## Ga4AlP4Sb [Imm2], -3% biaxial strain in the (001) plane
PBEsol+D3(BJ) results
computed band gap E_g: 0.27 eV